DFT results

1. I-Cu2MoS4 (I-42m), at 300 K: r2SCAN+rVV10 median speed (heat carriers along the worst direction) 1.4 km/s, median lifetime (heat carriers along the worst direction) 43 ps
2. BaMoSbO6 (P312), at 300 K: r2SCAN+U median speed (heat carriers along the worst direction) 1.7 km/s, median lifetime (heat carriers along the worst direction) 9.7 ps
3. tetragonal MgGa₂Te₄ (I-42m), at 300 K: r2SCAN+rVV10 median speed (heat carriers along the best direction) 1.3 km/s, median lifetime (heat carriers along the best direction) 29 ps
4. monoclinic TeSe₂ (C2), at 300 K: r2SCAN+rVV10 median speed (heat carriers along the worst direction) 0.93 km/s, median lifetime (heat carriers along the worst direction) 9.9 ps
5. tetragonal rubidium uranate (Rb₂UO₄) (I4/mmm), at 300 K: r2SCAN median speed (heat carriers along the best direction) 2.0 km/s, median lifetime (heat carriers along the best direction) 4.1 ps
6. layered hexagonal MgMoN₂, at 600 K: r2SCAN median speed (heat carriers along the worst direction) 3.7 km/s, median lifetime (heat carriers along the worst direction) 10 ps
7. monoclinic tantalum(V) oxide (Ta₂O₅) (C2/m), at 300 K: r2SCAN median speed (heat carriers along the best direction) 4.4 km/s, median lifetime (heat carriers along the best direction) 2.3 ps
8. orthorhombic Lu(OH)₂Cl (Pnma), at 300 K: r2SCAN+rVV10 median speed (heat carriers along the worst direction) 1.8 km/s, median lifetime (heat carriers along the worst direction) 40 ps
9. rhombohedral Mg₃InGaO₆ (R3m), at 600 K: r2SCAN median speed (heat carriers along the best direction) 2.7 km/s, median lifetime (heat carriers along the best direction) 4.6 ps
10. Ti2O(PO4)2 (C2/m), at 600 K: r2SCAN median speed (heat carriers along the worst direction) 2.4 km/s, median lifetime (heat carriers along the worst direction) 3.1 ps
11. monoclinic tellurium disulfide (TeS₂) (C2), at 300 K: r2SCAN+rVV10 median speed (heat carriers along the worst direction) 0.97 km/s, median lifetime (heat carriers along the worst direction) 7.4 ps
12. rhombohedral HgGa₄P₄Se (R3m), at 600 K: r2SCAN median speed (heat carriers along the best direction) 1.8 km/s, median lifetime (heat carriers along the best direction) 4.5 ps
13. rhombohedral indium monosulfide (InS) (R-3m), at 300 K: r2SCAN+rVV10 median speed (heat carriers along the worst direction) 1.1 km/s, median lifetime (heat carriers along the worst direction) 83 ps
14. AgPdF4 (C2/m), at 300 K: r2SCAN median speed (heat carriers along the best direction) 1.9 km/s, median lifetime (heat carriers along the best direction) 1.9 ps
15. hexagonal CrVS₄ (P-6m2), at 300 K: r2SCAN+rVV10 median speed (heat carriers along the best direction) 3.3 km/s, median lifetime (heat carriers along the best direction) 18 ps
16. monoclinic BaCrSe₂F (P2₁/m), at 600 K: r2SCAN median speed (heat carriers along the worst direction) 1.4 km/s, median lifetime (heat carriers along the worst direction) 7.9 ps